- orthorhombic IrBa2O5 (Pnma, #62), neutral Ir vacancy (V_Ir), Ir-rich: r2SCAN meta-GGA defect formation energy 5.94 eV
- orthorhombic Rh8Sr3B6 (Fmmm, #69), neutral Rh vacancy (V_Rh) (site 1 of 3), 34-atom cell, chemical potentials of the pure elements: DFT (PBEsol) defect formation energy 3.43 eV
- orthorhombic Ga3PAs2 (C222, #21), neutral P vacancy (V_P), 24-atom cell, chemical potentials of the pure elements: SevenNet-l3i5 (machine-learned potential) defect formation energy 2.81 eV
- hexagonal Pt3Ti2Hf3 (P63/mcm, #193), neutral Hf self-interstitial (Hf_i), 32-atom cell, chemical potentials of the pure elements: DFT (PBEsol) defect formation energy 3.25 eV
- InAl4P5 (I-4m2), neutral Al-on-In antisite, 50-atom cell, from the pure elements: PET-OMat-S (machine-learned potential) defect formation energy -0.88 eV
- Ta2W2S3Se5 (Pm), neutral Se interstitial, 24-atom cell, from the pure elements: r2SCAN+SOC (remark: doubtful: it includes the strain energy of another functional's geometry) defect formation energy 2.42 eV
- TaVFe4 (F-43m), neutral Ta-on-V antisite, 24-atom cell, from the pure elements: r2SCAN+rVV10 defect formation energy -0.57 eV
- rhombohedral Ga2Zr5C3 (R-3m, #166), neutral Ga vacancy (V_Ga), Ga-rich: r2SCAN meta-GGA defect formation energy 2.43 eV
- monoclinic GaCuMg4 (C2/c, #15), neutral Mg self-interstitial (Mg_i), 24-atom cell, chemical potentials of the pure elements: MACE-MPA-0 (machine-learned potential) defect formation energy 0.81 eV
- Hf4NiAl (I422), neutral Al-on-Ni antisite, 24-atom cell, from the pure elements: MACE-MPA-0 (machine-learned potential) defect formation energy 0.13 eV
- trigonal U2AsN2 (P-3m1, #164), neutral As vacancy (V_As), 30-atom cell, chemical potentials of the pure elements: PET-OMat-S (machine-learned potential) defect formation energy 3.04 eV
- trigonal GaIn2Se2S (P3m1, #156), neutral S-on-Ga antisite (S_Ga) (site 1 of 2), 36-atom cell, chemical potentials of the pure elements: MACE-MPA-0+D3(BJ) (machine-learned potential) defect formation energy 1.98 eV
- Sr2ZnGeN (P-1), neutral Ge vacancy, 30-atom cell, from the pure elements: r2SCAN+SOC (remark: doubtful: it includes the strain energy of another functional's geometry) defect formation energy 0.26 eV
- tetragonal TaZr4N4 (I4/m, #87), neutral Ta vacancy (V_Ta), Ta-rich: r2SCAN meta-GGA defect formation energy 2.44 eV
- cubic InWBa2O6 (Fm-3m, #225), neutral interstitial H (H_i), 30-atom cell, chemical potentials of the pure elements: DFT (PBEsol) defect formation energy 1.76 eV
- tetragonal BiAg4Ba2As3 (P-4m2, #115), neutral Ag self-interstitial (Ag_i), 30-atom cell, chemical potentials of the pure elements: r2SCAN meta-GGA defect formation energy 1.32 eV
- orthorhombic ordered Cd0.4Zn0.6S0.6Se0.4 (Imm2, #44), neutral S self-interstitial (S_i), 30-atom cell, chemical potentials of the pure elements: MACE-MPA-0 (machine-learned potential) defect formation energy 1.38 eV
- Cu2ZnO4 (R3m), neutral O vacancy (site 2 of 4), 28-atom cell, from the pure elements: GAM (remark: doubtful: it includes the strain energy of another functional's geometry) defect formation energy -0.33 eV
- orthorhombic ZnCd5Se5Te (Pmm2, #25), neutral Se vacancy (V_Se) (site 4 of 5), 24-atom cell, chemical potentials of the pure elements: HSE06 hybrid DFT defect formation energy 3.00 eV
- monoclinic ordered In0.375Ga0.125Al0.5Sb (Pm, #6), neutral Sb vacancy (V_Sb) (site 1 of 8), 32-atom cell, chemical potentials of the pure elements: DFT (PBEsol) defect formation energy 1.99 eV
- trigonal SnGe11 (P31m, #157), neutral Ge vacancy (V_Ge) (site 3 of 5), in the germanium-rich limit, using a cell of 36 atoms: MACE-MPA-0 (machine-learned potential) defect formation energy 1.76 eV
- monoclinic Sn9TiO20 (C2/m, #12), neutral O vacancy (V_O), 4g site at (0, 0.3, 0), under O-rich conditions: r2SCAN meta-GGA defect formation energy 4.36 eV
- rhombohedral BiSbTe3 (R3m, #160), neutral Sb vacancy (V_Sb), Sb-rich: r2SCAN+rVV10 defect formation energy 1.13 eV
- MgAg14Al (Amm2), neutral H interstitial, 32-atom cell, from the pure elements: AM05 (remark: doubtful: it includes the strain energy of another functional's geometry) defect formation energy 0.40 eV